First-principles data

compound, space group, method, electron Frohlich coupling, electron polaron binding [meV], electron polaron mass [m_e], hole Frohlich coupling, hole polaron binding [meV], mean longitudinal polar phonon [meV]
indium sulphide, "Imm2, No. 44", r2SCAN+rVV10 and r2SCAN, 1.06, 24, 0.25, 2.74, 67, 22